Q: What does r2SCAN give for RuSm$_3$ (Pnma, #62)?
A: The interband ε2 (3 eV) is 16 and the interband ε2 (5 eV) is 4.8.

Q: What does r2SCAN give for Ba2MgIn4Al3 (P-4m2)?
A: The interband ε2 (3 eV) is 16 and the interband ε2 (5 eV) is 4.1.

Task: estimate the r2SCAN result for ScTi3 (P63/mmc).
Answer: interband ε2 (0.5 eV) 49, interband ε2 (0.75 eV) 45, interband ε2 (1 eV) 34, interband ε2 (1.25 eV) 28, interband ε2 (1.5 eV) 30 and interband ε2 (2 eV) 24

Task: estimate the r2SCAN result for CoCu$_7$ (Fm$\bar{3}$m, #225).
Answer: interband ε2 (3 eV) 7.1 and interband ε2 (5 eV) 7.1

Task: estimate the r2SCAN result for L12 Al$_3$Tm.
Answer: interband ε2 (0.5 eV) 4.5, interband ε2 (0.75 eV) 6.8, interband ε2 (1 eV) 12, interband ε2 (1.25 eV) 16, interband ε2 (1.5 eV) 17 and interband ε2 (2 eV) 34

Task: estimate the r2SCAN result for TiGaGe (Cmcm).
Answer: interband ε2 (3 eV) 21 and interband ε2 (5 eV) 16

Task: estimate the r2SCAN result for Al$_7$Ca$_3$Ga$_4$ (C2/m, #12).
Answer: interband ε2 (3 eV) 20 and interband ε2 (5 eV) 4.6

Task: estimate the r2SCAN result for SrAgGaGe2 (I-4m2).
Answer: interband ε2 (0.5 eV) 50, interband ε2 (0.75 eV) 45, interband ε2 (1 eV) 23, interband ε2 (1.25 eV) 24, interband ε2 (1.5 eV) 19 and interband ε2 (2 eV) 22

Task: estimate the r2SCAN result for MgRuY$_2$ (Pnma, #62).
Answer: interband ε2 (3 eV) 12 and interband ε2 (5 eV) 4.9

Q: What does r2SCAN give for Ag2Ga3 (P-3m1)?
A: The interband ε2 (3 eV) is 8.1 and the interband ε2 (5 eV) is 3.1.

Q: What does r2SCAN give for Ir$_2$Si$_2$Sr (Fddd, #70)?
A: The interband ε2 (0.5 eV) is 38, the interband ε2 (0.75 eV) is 28, the interband ε2 (1 eV) is 23, the interband ε2 (1.25 eV) is 18, the interband ε2 (1.5 eV) is 13 and the interband ε2 (2 eV) is 9.4.

Task: estimate the r2SCAN result for YZn$_6$Zr$_5$ (Immm, #71).
Answer: interband ε2 (3 eV) 15 and interband ε2 (5 eV) 6.3

Task: estimate the r2SCAN result for YPtZn11 (C2/m).
Answer: interband ε2 (0.5 eV) 118, interband ε2 (0.75 eV) 65, interband ε2 (1 eV) 41, interband ε2 (1.25 eV) 31, interband ε2 (1.5 eV) 25 and interband ε2 (2 eV) 17

Task: estimate the r2SCAN+rVV10 result for AuSb$_2$Sr$_2$ (C2/m, #12).
Answer: interband ε2 (0.5 eV) 3.0, interband ε2 (0.75 eV) 2.6, interband ε2 (1 eV) 3.6, interband ε2 (1.25 eV) 10, interband ε2 (1.5 eV) 12 and interband ε2 (2 eV) 13

Task: estimate the r2SCAN result for EuMgPb$_2$ (P4/mmm, #123).
Answer: interband ε2 (0.5 eV) 127, interband ε2 (0.75 eV) 91, interband ε2 (1 eV) 47, interband ε2 (1.25 eV) 28, interband ε2 (1.5 eV) 18 and interband ε2 (2 eV) 12

Task: estimate the r2SCAN result for Mg5ZnIn6 (Immm).
Answer: interband ε2 (0.5 eV) 73, interband ε2 (0.75 eV) 29, interband ε2 (1 eV) 31, interband ε2 (1.25 eV) 46, interband ε2 (1.5 eV) 28 and interband ε2 (2 eV) 24